Computed values

Compound & Space group & Functional & Result \\
\hline
Cs-Au-Pb compound CsAu$_3$Pb$_4$ & P4/mmm & r2SCAN & conventional cell volume (8 atoms) 236.3 Å³ \\
zinc cadmium tin arsenide ZnCdSn$_2$As$_4$ & I$\bar{4}$ & MACE-MPA-0 (machine-learned potential) & cell volume 444.3 Å³; number of formula units Z 2 \\
cesium palladium selenide Cs$_2$PdSe$_8$ & I4$_1$/acd & RPBE & unit cell volume (88 atoms) 3667 Å³; volume per atom 41.67 Å³ \\
magnesium zinc selenide Mg$_4$ZnSe$_5$ & I$\bar{4}$ & r2SCAN+rVV10 & cell volume 506.0 Å³; number of formula units Z 2 \\
K-Ag-Bi compound KAgBi & P6$_3$/mmc & r2SCAN & volume of the unit cell (6 atoms) 207.8 Å³ \\
GaAl$_2$P$_2$N & P3m1 & MS2 & conventional cell volume (6 atoms) 102.1 Å³ \\
Yb-Ni-Sn-Pb compound Yb$_4$Ni$_8$Sn$_3$Pb & P4/mmm & PET-OMat-S (machine-learned potential) & unit cell volume 273.7 Å³; number of formula units Z 1 \\
niobium copper tin boride Nb$_4$CuSn$_2$B & I4/mcm & r2SCAN & volume of the unit cell (32 atoms) 535.4 Å³; volume per atom 16.73 Å³ \\
HfVW & Imma & PBE & cell volume (Z = 4) 207.7 Å³ \\
barium ruthenium rhodium silicide Ba$_2$RuRhSi$_2$ & P$\bar{4}$m2 & PET-MAD-S 1.6 (machine-learned potential) & cell volume (Z = 1) 154.3 Å³ \\
zirconium nickel silicide ZrNiSi$_3$ & P2/m & MACE-MPA-0 (machine-learned potential) & cell volume (10 atoms) 153.0 Å³; volume per atom 15.30 Å³ \\
ScNbO4 & Pnc2 & r2SCAN & unit cell volume (Z = 2) 140.2 Å³ \\
Zr-Pd-Cu-Al compound Zr$_3$Pd$_2$CuAl$_3$ & P$\bar{6}$2m & r2SCAN & unit cell volume 155.9 Å³; number of atoms in the cell 9; volume per atom 17.32 Å³ \\
scandium bismuth oxide ScBiO$_4$ & P2/c & r2SCAN & unit cell volume (Z = 2) 151.5 Å³ \\
Cd$_4$HgSTe$_4$ & R3m & HSE06 & unit cell volume (hexagonal axes, 30 atoms) 997.7 Å³; volume per atom 33.26 Å³ \\
Ru-Au-Ga compound Ru$_2$AuGa$_3$ & P4/mmm & r2SCAN & volume of the conventional unit cell 86.52 Å³; number of atoms in the cell 6 \\
Ag-In-Ga compound AgInGa & F$\bar{4}$3m & r2SCAN & unit cell volume 262.4 Å³; number of formula units Z 4 \\
copper metasilicate (CuSiO$_3$) & P$\bar{1}$ & r2SCAN+U+rVV10 & unit cell volume 219.6 Å³; number of atoms in the cell 20; volume per atom 10.98 Å³ \\
cesium chlorochromate & Pnma & r2SCAN+rVV10 & unit cell volume (24 atoms) 494.2 Å³ \\
epsilon-Cu$_3$Sn & Cmcm & B3LYP & unit-cell volume (Z = 20) 1220 Å³; volume per atom 15.25 Å³ \\
Gd2S3-type scandium oxide & Pnma & PBE & cell volume V (Z = 4) 211.8 Å³ \\
β-thallium indium disulfide & - & r2SCAN+rVV10 & unit cell volume (Z = 16) 1727 Å³ \\
Cs-Pt-Bi compound Cs$_6$PtBi$_2$ & R$\bar{3}$m & r2SCAN & volume of the unit cell (hexagonal axes, Z = 3) 1290 Å³ \\
Y-Mn-Co-Pb compound Y$_{12}$MnCo$_4$Pb & Immm & r2SCAN & cell volume V 917.3 Å³; number of atoms in the cell 36 \\